Simulation summary

Within r²SCAN+U, La2NiO4 [I4/mmm] is found to have a highest mode slope of 8.3 cm-1/GPa, a highest mode Gruneisen parameter of 1.97, a least Gruneisen parameter of modes from 50 cm-1 of 0.89 and a bulk modulus of 159 GPa.
MnCo6Al5 [Cmmm] was studied in DFT (r2SCAN), where its highest mode slope equals 3.5 cm-1/GPa, its highest mode Gruneisen parameter equals 1.52, its least Gruneisen parameter of modes from 50 cm-1 equals 1.46 and its bulk modulus equals 178 GPa.
LaIrSi-type BaPtAs was studied in r²SCAN+rVV10, where its highest mode slope equals 6.0 cm-1/GPa, its highest mode Gruneisen parameter equals 2.05, its least Gruneisen parameter of modes from 50 cm-1 equals 0.1 and its bulk modulus equals 81 GPa.
orthorhombic TiPd martensite was studied in DFT (r2SCAN), where its highest mode slope equals 3.7 cm-1/GPa, its highest mode Gruneisen parameter equals 2.67, its least Gruneisen parameter of modes from 50 cm-1 equals 1.2 and its bulk modulus equals 162 GPa.
Within DFT (r2SCAN), K2LiVO4 [C2/m] is found to have a highest mode slope of 5.7 cm-1/GPa, a highest mode Gruneisen parameter of 0.26 and a bulk modulus of 40 GPa.
Within r²SCAN+rVV10, ordered GeTe0.875Se0.125 [R3m] is found to have a highest mode slope of 1.0 cm-1/GPa, a highest mode Gruneisen parameter of 0.17, a least Gruneisen parameter of modes from 50 cm-1 of -1.1 and a bulk modulus of 34 GPa.